{"compound": "BiISr₂", "space_group": "R3̄m", "method": "r2SCAN+rVV10", "ab-plane effective electron mass [mₑ]": 0.39, "conduction-band effective mass along c [mₑ]": 0.38}
{"compound": "Ag₂F₆MgSr", "space_group": "P2₁/c", "method": "r²SCAN", "me*[010] [mₑ]": 0.51, "effective electron mass at 13° to the a direction [mₑ]": 0.52, "effective electron mass at 13° to the ab-plane normal [mₑ]": 0.54}
{"compound": "C₇H₇ClCuNO", "space_group": "P2₁/c", "method": "r2SCAN+rVV10", "effective electron mass at 3° to the a direction [mₑ]": 6.3, "me*[010] [mₑ]": 22, "effective electron mass at 3° to the ab-plane normal [mₑ]": 32}
{"compound": "CsO₃PuRb", "space_group": "C2/c", "method": "r²SCAN", "effective mass of electrons at an angle of 10° to the crystallographic c axis [mₑ]": 4.6, "electron effective mass m* along a direction tilted 10° from the reciprocal axis a* [mₑ]": 13}
{"compound": "Ca₂MnO₃", "space_group": "P3̄m1", "method": "r2SCAN+U", "ab-plane effective electron mass [mₑ]": 0.81, "conduction-band effective mass along c [mₑ]": 0.95}
{"compound": "MgNb2O6", "space_group": "P42/mnm", "method": "r²SCAN", "ab-plane effective electron mass [mₑ]": 3.3, "conduction-band effective mass along c [mₑ]": 1.0}
{"compound": "CrIn₂MnO₆", "space_group": "P1", "method": "r2SCAN+U", "effective electron mass at 3° to the a direction [mₑ]": 1.5, "effective mass of electrons at an angle of 3° to the crystallographic c axis [mₑ]": 2.1}
{"compound": "C₁₆H₁₈N₄S₂", "space_group": "P2₁/c", "method": "r2SCAN+rVV10", "me*[010] [mₑ]": 4.3, "electron effective mass at 4° from [101] [mₑ]": 28}
{"compound": "Na2BiPaO6", "space_group": "R3", "method": "r²SCAN", "ab-plane effective electron mass [mₑ]": 1.3, "conduction-band effective mass along c [mₑ]": 0.94}
{"compound": "Co₄O₈Zn", "space_group": "C2/m", "method": "r2SCAN+U", "me*[010] [mₑ]": 3.8, "electron effective mass m* along a direction tilted 16° from the reciprocal axis a* [mₑ]": 8.0, "effective mass of electrons at an angle of 16° to the crystallographic c axis [mₑ]": 14}
{"compound": "CsKOSe₂Si", "space_group": "P1̄", "method": "r2SCAN+rVV10", "electron effective mass at 24° from the normal to the ac plane [mₑ]": 0.25, "electron effective mass m* along a direction tilted 20° from the reciprocal axis a* [mₑ]": 0.48, "electron effective mass at 14° from [011] [mₑ]": 0.50}
{"compound": "Cl₆HoLiNa₂", "space_group": "R3", "method": "r2SCAN+rVV10", "ab-plane effective electron mass [mₑ]": 3.4, "conduction-band effective mass along c [mₑ]": 16}
{"compound": "CaS₈SrY₄", "space_group": "R3m", "method": "r2SCAN+rVV10", "ab-plane effective electron mass [mₑ]": 0.62, "conduction-band effective mass along c [mₑ]": 0.65}
{"compound": "C₁₄H₁₁CrNO₂", "space_group": "P1̄", "method": "r2SCAN+rVV10", "electron effective mass at 6° from [101] [mₑ]": 5.1, "electron effective mass at 9° from [101̄] [mₑ]": 15}
{"compound": "NaMgHSe", "space_group": "R-3m", "method": "r²SCAN", "ab-plane effective electron mass [mₑ]": 0.51, "conduction-band effective mass along c [mₑ]": 0.65}
{"compound": "Cu₂La₂O₆Sr", "space_group": "I4/mmm", "method": "r²SCAN", "ab-plane effective electron mass [mₑ]": 0.86}
{"compound": "Ga₁₀O₁₉Si₂", "space_group": "Cmc2₁", "method": "r²SCAN", "me* along a [mₑ]": 0.34, "conduction-band effective mass along c [mₑ]": 0.35, "me*[010] [mₑ]": 0.35}
{"compound": "C₁₂H₁₂HgI₂N₂", "space_group": "P1̄", "method": "r2SCAN+rVV10", "conduction-band effective mass at 7° to the b direction [mₑ]": 3.6, "electron effective mass m* along a direction tilted 7° from the reciprocal axis a* [mₑ]": 6.9}
{"compound": "C₁₁H₁₁N₃O₂S", "space_group": "P1̄", "method": "r2SCAN+rVV10", "effective electron mass at 2° to the a direction [mₑ]": 1.8, "effective mass of electrons at an angle of 3° to the crystallographic c axis [mₑ]": 15, "electron effective mass at 3° from the normal to the ac plane [mₑ]": 41}
{"compound": "Fr₂P₂Si", "space_group": "Ibam", "method": "r2SCAN+rVV10", "conduction-band effective mass along c [mₑ]": 0.35, "me* along a [mₑ]": 0.53, "me*[010] [mₑ]": 0.79}
{"compound": "CsH₃Li₂O₃", "space_group": "P2₁/m", "method": "r²SCAN", "effective electron mass at 31° to the ab-plane normal [mₑ]": 0.48, "me*[010] [mₑ]": 0.53, "effective electron mass at 31° to the a direction [mₑ]": 0.56}
{"compound": "RbCa2Cl5", "space_group": "Immm", "method": "r2SCAN+rVV10", "me* along a [mₑ]": 0.73, "me*[010] [mₑ]": 1.0, "conduction-band effective mass along c [mₑ]": 1.3}
{"compound": "Br₄InRb₃", "space_group": "I4/mmm", "method": "r2SCAN+rVV10", "ab-plane effective electron mass [mₑ]": 0.42, "conduction-band effective mass along c [mₑ]": 4.5}
{"compound": "Li₃CmTe₃", "space_group": "R3̄", "method": "r2SCAN+rVV10", "ab-plane effective electron mass [mₑ]": 16}
{"compound": "NiO₇P₂", "space_group": "P1̄", "method": "r2SCAN+U", "effective electron mass at 4° to the a direction [mₑ]": 1.5, "effective electron mass at 8° to the ab-plane normal [mₑ]": 5.8}
{"compound": "beta-hafnium nitride bromide", "space_group": "R3̄m", "method": "r2SCAN+rVV10", "ab-plane effective electron mass [mₑ]": 0.60, "conduction-band effective mass along c [mₑ]": 30}
{"compound": "gadolinium dichloride", "space_group": "R3m", "method": "r2SCAN+rVV10", "ab-plane effective electron mass [mₑ]": 9.1}
{"compound": "monoclinic ErLiO₂", "method": "r²SCAN", "electron effective mass at 7° from [101̄] [mₑ]": 0.38, "me*[010] [mₑ]": 0.53, "electron effective mass at 8° from [101] [mₑ]": 0.54}
{"compound": "C8H12CdN6O4S2", "space_group": "P21/c", "method": "r2SCAN+rVV10", "me* along a [mₑ]": 2.2, "out-of-plane (⊥ ab) electron effective mass m* [mₑ]": 5.8, "me*[010] [mₑ]": 6.4}
{"compound": "(H₃O)₄(SO₄)₂·9H₂O", "space_group": "Cm", "method": "r2SCAN+rVV10", "electron effective mass at 11° from [101̄] [mₑ]": 0.54, "electron effective mass at 14° from [101] [mₑ]": 0.55, "me*[010] [mₑ]": 0.57}
{"compound": "Y4Te3Se2S2", "space_group": "C2/m", "method": "r2SCAN+rVV10", "electron effective mass at 3° from [101̄] [mₑ]": 0.18, "me*[010] [mₑ]": 1.9, "electron effective mass at 3° from [101] [mₑ]": 3.8}
{"compound": "lithium tantalate", "space_group": "Pnma", "method": "r²SCAN", "me*[010] [mₑ]": 0.82, "conduction-band effective mass along c [mₑ]": 1.3, "me* along a [mₑ]": 1.4}